Simulation summary

SrAg2Y (space group Fm-3m, #225)
functional: r²SCAN
remark: doubtful: two programs disagree under PBEsol
λ: 0.487

InSnSe (space group P-3m1, #164), at T = 300 K
functional: r²SCAN+rVV10
phonon frequency below which 50% of the heat is carried: 34 1/cm
phonon frequency below which 90% of the heat is carried: 68 1/cm

Li2SrI4 (space group C2/m, #12)
functional: r²SCAN+rVV10
ΔE_hull: 26 meV per atom
cohesive energy: 3.16 eV atom⁻¹
crystal density: 3.80 g/cm3
formation energy per atom including spin-orbit coupling: -1.571 eV atom⁻¹

LiCu3TiSe4 (space group P-43m)
functional: r²SCAN
average Bader volume of Li: 3.9 Å3
average Bader volume of Cu: 15.4 Å3
average Bader volume of Ti: 10.1 Å3
average Bader volume of Se: 31.5 Å3

PdBi2 (space group I4/mmm)
functional: r²SCAN+rVV10
mean vibrational wavenumber of the Pd sublattice: 80 1/cm
mean vibrational wavenumber of the Bi sublattice: 66 1/cm

clinopyroxene ZnSiO3 (space group C2/c), O vacancy, site 8f at 0.12 0.09 0.64, in the growth that favours it most
functional: r²SCAN with HSE06 band edges
remark: further charges may be stable; From another starting structure this defect rearranged the whole cell, so a lower form exists, its energies are upper limits, and its levels may be wrong
formation energy with the Fermi level at midgap: 1.19 eV

Ni4Pt5 (space group C2/m)
functional: r²SCAN
avg. Bader charge (Ni): 0.42 e
avg. Bader charge (Pt): -0.33 e

ordered Hf0.75Ti0.25N (space group Pm-3m, #221), Hf 4f core electrons, reference: hafnium, in space group 194
functional: r²SCAN
binding energy below the Fermi energy: 14.97 eV
core-level ΔE_b: 0.77 eV
initial-state contribution to the core-level shift: 0.58 eV
relaxation contribution to the binding energy shift: 0.19 eV